Calculated properties

Q: What does PBEsol+DMFT give for Ti2Cl3Br3 [Amm2]?
A: The electronic specific heat coefficient is 33.520 mJ/(mol K²).

Task: estimate the r2SCAN meta-GGA result for Sc4PS3 [Pm-3m].
Answer: E_hull 5 meV per atom, E_coh 5.59 eV/atom, D(EF) 0.45 per eV per atom, bare linear specific-heat coefficient γb 8.48 mJ/(mol K²) and D_calc 3.56 g/cc

Q: What does r2SCAN meta-GGA give for MnRhAs6 [C2/m]?
A: The E_hull is 42 meV per atom, the E_coh is 3.55 eV/atom, the D(EF) is 0.30 per eV per atom, the bare linear specific-heat coefficient γb is 5.68 mJ/(mol K²) and the D_calc is 6.48 g/cc.

Q: What does r2SCAN meta-GGA give for Sc5Hf3As8 [R-3m]?
A: The E_hull is 2 meV per atom, the E_coh is 5.33 eV/atom, the D(EF) is 0.32 per eV per atom, the bare linear specific-heat coefficient γb is 12.0 mJ/(mol K²), the D_calc is 7.02 g/cc and the formation enthalpy with spin-orbit coupling is -1.441 eV/atom.

Q: What does r²SCAN+rVV10 give for C2H6KN4O4P [Fdd2]?
A: The CV,m at 50 K is 45 J/(mol K), the CV,m at 100 K is 95 J/(mol K), the CV,m at 200 K is 158 J/(mol K), the CV,m at 298 K is 207 J/(mol K), the CV,m at 600 K is 306 J/(mol K) and the CV,m at 1000 K is 365 J/(mol K).

Task: estimate the r²SCAN, harmonic result for Sc3SnB [Pm-3m].
Answer: high-to-low edge ratio of the lowest-lying vibrational band gap at the r2SCAN level (1 if no gap opens) 1.35, vibrational zero-point energy at the r²SCAN level 45.7 meV per atom and phonon entropy at 298 K calculated with r2SCAN 137.5 J/(mol K)

Q: What does r2SCAN meta-GGA give for MgNi2 [P6_3/mmc]?
A: The E_hull is 0.0 meV per atom, the E_coh is 3.84 eV/atom, the D(EF) is 1.05 per eV per atom, the bare linear specific-heat coefficient γb is 7.41 mJ/(mol K²) and the D_calc is 6.11 g/cc.

Task: estimate the PBEsol+DMFT result for Zr2CrMnCo2 [Cmcm] (under biaxial strain of -1.5% in the (100) plane).
Answer: electronic specific heat coefficient 38.640 mJ/(mol K²)